Computed values

NaCl-type ScO
functional: r²SCAN+rVV10
cell volume: 87.04 Å³
number of formula units Z: 4

fluorite-type BaBr2
functional: HSE06
unit cell volume: 460.7 Å³
number of atoms in the cell: 12

orthorhombic In2AlP2As [No. 44]
functional: PBE
volume of the unit cell: 303.1 Å³
number of atoms in the cell: 12

triclinic S3O4Cl4 [No. 1]
functional: rev-vdW-DF2
volume of the conventional unit cell: 267.5 Å³
number of atoms in the cell: 11
volume per atom: 24.32 Å³

orthorhombic NiCu5 [No. 38]
functional: MACE-MPA-0 (machine-learned potential)
volume of the unit cell (Z = 2): 141.5 Å³

monoclinic Fe5Pt2 [No. 12]
functional: r2SCAN
unit cell volume (Z = 2): 182.3 Å³

β-Si3N4 [No. 176]
functional: LDA
conventional cell volume (Z = 2): 144.5 Å³

monoclinic InNF [No. 12]
functional: rVV10
volume of the conventional unit cell: 249.8 Å³
number of atoms in the cell: 12

SiSn [P-6m2]
functional: PBEsol
unit cell volume: 107.2 Å³
number of formula units Z: 2

rhombohedral NaBiSe2 [No. 160]
functional: WC
unit cell volume (hexagonal axes, Z = 3): 323.9 Å³

orthorhombic Ta3Ga2B4 [No. 71]
functional: r2SCAN
cell volume V (18 atoms): 203.9 Å³

hexagonal Pt2Zn4GaSi [No. 189]
functional: r2SCAN
cell volume V (Z = 3): 367.7 Å³
volume per atom: 15.32 Å³

tetragonal Ag2MgSiS4 [No. 121]
functional: r2SCAN
cell volume V: 346.7 Å³
number of formula units Z: 2

rhombohedral TiMnFe4Si2 [No. 166]
functional: r2SCAN
volume of the unit cell (hexagonal axes, 24 atoms): 263.5 Å³

B2 AlRu [Pm-3m]
functional: PBE
volume of the unit cell: 27.06 Å³
number of formula units Z: 1

cubic AlF3
functional: r²SCAN+rVV10
cell volume V (4 atoms): 46.20 Å³

monoclinic Ni3In4 [No. 12]
functional: MACE-MPA-0 (machine-learned potential)
unit cell volume (Z = 2): 259.5 Å³
volume per atom: 18.53 Å³

hexagonal ScAl2P6 [No. 191]
functional: vdW-DF3-opt2
unit cell volume: 165.8 Å³
number of formula units Z: 1

Ba2LuBiO6 [Fm-3m]
functional: HSE06
volume of the unit cell: 620.7 Å³
number of atoms in the cell: 40
volume per atom: 15.52 Å³

monoclinic Li2Sr4(O2)5 [No. 14]
functional: r2SCAN
unit cell volume (Z = 2): 425.0 Å³

tetragonal Mg3Au2In [No. 123]
functional: OFR2
unit cell volume: 112.8 Å³
number of formula units Z: 1
volume per atom: 18.80 Å³

BaCu3Au2 [P6/mmm]
functional: r2SCAN
volume of the conventional unit cell (6 atoms): 114.5 Å³

rhombohedral Pb2ZrTiO6 [No. 160]
functional: LDA+U
volume of the conventional unit cell (hexagonal axes, 30 atoms): 391.5 Å³
volume per atom: 13.05 Å³

trigonal SrMg2P2O8 [No. 147]
functional: r2SCAN
unit-cell volume: 185.5 Å³
number of formula units Z: 1
volume per atom: 14.27 Å³

monoclinic RbAgScBr5 [No. 15]
functional: r²SCAN+rVV10
volume of the conventional unit cell (32 atoms): 1022 Å³

SrH2 [I4/mmm]
functional: HSE06
volume of the unit cell (6 atoms): 82.20 Å³

monoclinic CoCu4 [No. 12]
functional: SevenNet-0 (machine-learned potential)
unit cell volume (10 atoms): 116.5 Å³

HoScO2Cl2 [P21/m]
functional: r²SCAN+rVV10
volume of the unit cell: 195.6 Å³
number of atoms in the cell: 12

PbGe7 [Amm2]
functional: PBE
conventional cell volume: 420.1 Å³
number of formula units Z: 2

monoclinic GaNbO4 [No. 12]
functional: r²SCAN+rVV10
unit cell volume: 296.7 Å³
number of formula units Z: 4

rhombohedral Na2Pt3Sb [No. 166]
functional: r2SCAN
volume of the conventional unit cell (hexagonal axes): 339.7 Å³
number of formula units Z: 3

rhombohedral Hf2Zr2SnSe10 [No. 166]
functional: MACE-MPA-0 (machine-learned potential)
remark: doubtful: it relaxed to a cell whose proportions differ from the given one's by over 8%
cell volume V (hexagonal axes, Z = 3): 1037 Å³